First-principles data

RuO4 (No. 15) by r2SCAN+D3(BJ) => conventional cell volume (20 atoms) 291.0 Å³
galena (PbS) by LDA => volume of the conventional unit cell (8 atoms) 199.8 Å³, volume per atom 24.98 Å³